At the r2SCAN meta-GGA level, Ca5N8Pa3 (R-3m) shows a N(EF) of 0.47 per eV per atom.

According to r2SCAN meta-GGA, CaPd2Al (R-3m) has a N(EF) of 0.42 per eV per atom.

At the r2SCAN meta-GGA level, B6Fe3Ni20 (Fm-3m) shows a N(EF) of 0.52 per eV per atom.

According to r2SCAN meta-GGA, AlB2-type B2Ti has a N(EF) of 0.12 per eV per atom.

According to r2SCAN meta-GGA, Cu2Ga7Y3 (R-3m) has a N(EF) of 0.30 per eV per atom.

At the r2SCAN+rVV10 level, Ba2GeS5Y (Cmc2_1) shows a N(EF) of 0.038 per eV per atom.

According to r2SCAN+rVV10, C16H4AgCl4N8 (I4_1/a) has a N(EF) of 0.14 per eV per atom.

At the r2SCAN meta-GGA level, V3MoGa2C2 (P3m1) shows a N(EF) of 0.52 per eV per atom.

According to r2SCAN+rVV10, BaLa4S6 (Cmcm) has a N(EF) of 0.33 per eV per atom.

According to r2SCAN meta-GGA, La3IrAu (P-1) has a N(EF) of 0.73 per eV per atom.

According to r2SCAN meta-GGA, AuIn4La (Cmcm) has a N(EF) of 0.38 per eV per atom.

At the r2SCAN meta-GGA level, Ce3N2Te2 (C2/m) shows a N(EF) of 1.58 per eV per atom.

At the r2SCAN meta-GGA level, BaPb6Rh3 (Cmcm) shows a N(EF) of 0.42 per eV per atom.

According to r2SCAN meta-GGA, Ag3Ba4Pd (Pmm2) has a N(EF) of 0.72 per eV per atom.

According to r2SCAN meta-GGA, Al8PdSc2 (P4/mmm) has a N(EF) of 0.29 per eV per atom.

At the r2SCAN meta-GGA level, BGaMo2 (P6_3/mmc) shows a N(EF) of 0.48 per eV per atom.